Calculated properties

| Formula | Symmetry | Case | Method | Remark | Result |
|---|---|---|---|---|---|
| MgSeO4 | #62 | S_O, 4c lattice site at (0.12, 0.25, 0.79) in reduced coordinates | DD-RSH-CAM | - | (2+/0) thermodynamic transition level above the valence band edge 3.32 eV; (2+/0) thermodynamic transition level below the conduction band edge 5.12 eV |
| Zn2SeS | #115 | V_Se | DD-RSH-CAM | - | (2+/0) thermodynamic transition level above the valence band edge 1.77 eV; (2+/0) thermodynamic transition level below the conduction band edge 1.61 eV; (0/-) thermodynamic transition level above the valence band edge 2.84 eV; (0/-) thermodynamic transition level below the conduction band edge 0.54 eV; (-/2-) thermodynamic transition level above the valence band edge 3.02 eV; (-/2-) thermodynamic transition level below the conduction band edge 0.36 eV |
| BaCu2GeS4 | P3121 | interstitial H | r2SCAN with HSE06 band edges | further charges may be stable | (+/-) thermodynamic transition level above the valence band edge 1.07 eV; (+/-) thermodynamic transition level below the conduction band edge 1.32 eV |
| monoclinic Ga2O3 | - | F_O–V_O complex | DFT-r2SCAN | - | (3+/+) thermodynamic transition level above the valence band edge 1.31 eV |